Simulation summary

Calculations on C6HF2N3O6 (space group C2, no. 5) with HSE06+D3 yield a cell volume V of 457.4 Å³ and a number of atoms in the cell of 36. Calculations on hexagonal close-packed Sn with r2SCAN yield a cell volume V (2 atoms) of 54.05 Å³. With HSE06, we obtain for BaYCuSe3 (space group Cmcm) a unit cell volume of 623.8 Å³ and a number of formula units Z of 4. Calculations on BaLa4As2Se2S (space group I4/mmm, no. 139) with r²SCAN+rVV10 yield a cell volume (20 atoms) of 586.4 Å³ and a volume per atom of 29.32 Å³. With r2SCAN, we obtain for intermetallic YbMgNi4 (space group F-43m, no. 216) a cell volume V (24 atoms) of 329.8 Å³. Calculations on ilmenite NiTiO3 with SevenNet-0 (machine-learned potential) yield a unit cell volume (hexagonal axes) of 311.7 Å³ and a number of atoms in the cell of 30. Calculations on the iron cobalt silicide FeCoSi (space group Pnma, no. 62) with HSE06 yield a unit cell volume of 137.9 Å³, a number of formula units Z of 4 and a volume per atom of 11.49 Å³. With LDA, we obtain for Ge3SiC (space group Cm, no. 8) a conventional cell volume of 339.2 Å³ and a number of formula units Z of 4. With PBEsol, we obtain for CuAu-ordered Ga2AsSb (space group P-4m2) (remark: doubtful) a volume of the unit cell of 102.3 Å³ and a number of formula units Z of 1. Calculations on HfZrS2Te2 (space group P2/m, no. 10) with r²SCAN+D3(BJ)-ATM yield a volume of the unit cell (6 atoms) of 162.9 Å³. Calculations on CoIrAl2 (space group Fm-3m) with r2SCAN yield a volume of the conventional unit cell (16 atoms) of 201.8 Å³ and a volume per atom of 12.61 Å³. With MS2, we obtain for CsCl-type PdIn a unit cell volume of 34.28 Å³ and a number of formula units Z of 1. Calculations on the strontium tin oxide SrSn2O5 (space group C2/c, no. 15) with r2SCAN yield a volume of the conventional unit cell of 470.4 Å³ and a number of atoms in the cell of 32. With r2SCAN, we obtain for Tl2CaP4O12 (space group I-4) a cell volume of 562.8 Å³ and a number of formula units Z of 2. Calculations on the magnesium sulfide MgS (space group C2/m, no. 12) with r²SCAN+D3(BJ) yield a cell volume V (Z = 4) of 185.7 Å³ and a volume per atom of 23.21 Å³. With CHGNet 0.3.0 (machine-learned potential), we obtain for Sb (space group Pm-3m) a conventional cell volume (1 atom) of 30.23 Å³. With PET-OMat-S (machine-learned potential), we obtain for the indium yttrium aluminum nitride InYAl2N4 (space group Pm, no. 6) a cell volume V (Z = 1) of 107.5 Å³. With HSE06, we obtain for the potassium sulfide KS (space group Immm, no. 71) a unit cell volume of 265.6 Å³ and a number of atoms in the cell of 8. Calculations on CrV3P4 (space group Pm) with r2SCAN yield a volume of the unit cell of 103.9 Å³ and a number of formula units Z of 1. Calculations on MnS (space group Fm-3m) with PET-OMat-S (machine-learned potential) (remark: not the ground state) yield a unit-cell volume of 123.0 Å³ and a number of formula units Z of 4. With PBEsol, we obtain for CuPt-ordered InAlP2 (space group R3m) a unit cell volume (hexagonal axes, 12 atoms) of 272.6 Å³. With r2SCAN, we obtain for intermetallic Zr5Cd (space group P4/mmm, no. 123) a unit cell volume (6 atoms) of 136.6 Å³. Calculations on the calcium fluoride CaF2 (space group P4/mmm, no. 123) with PET-MAD-S 1.6+D3(BJ) (machine-learned potential) yield a unit cell volume of 40.30 Å³ and a number of atoms in the cell of 3. With rigid-ion Morse (force field), we obtain for the aluminum oxide Al2O3 (space group R3m, no. 160) a volume of the unit cell (hexagonal axes, Z = 3) of 131.8 Å³. With r²SCAN+D3(BJ), we obtain for NbSeS (space group P-3m1, no. 164) a unit cell volume of 249.7 Å³ and a number of atoms in the cell of 12. With HSE06, we obtain for the beryllium zinc telluride BeZnTe2 (space group I-42d, no. 122) a unit cell volume (16 atoms) of 406.9 Å³ and a volume per atom of 25.43 Å³. With r2SCAN, we obtain for the hafnium zirconium carbide HfZr3C2 (space group R3m, no. 160) a unit cell volume (hexagonal axes) of 307.4 Å³, a number of formula units Z of 3 and a volume per atom of 17.08 Å³. Calculations on TeSe2 (space group C2) with HSE06+D3 yield a volume of the conventional unit cell of 182.7 Å³ and a number of formula units Z of 2. With r2SCAN, we obtain for the cesium lead manganese chloride Cs2PbMnCl6 (space group Fm-3m, no. 225) a unit-cell volume (40 atoms) of 1241 Å³. Calculations on Ni5VO4(BO3)2 (space group Pmc2_1, no. 26) with r²SCAN+U yield a volume of the conventional unit cell (Z = 2) of 334.4 Å³. With r2SCAN, we obtain for Li2TlCl3 (space group P-4m2) a unit cell volume (Z = 1) of 138.7 Å³. With PBEsol, we obtain for the barium gold silicide BaAu2Si (space group I4_1/amd, no. 141) a cell volume of 450.8 Å³ and a number of atoms in the cell of 16.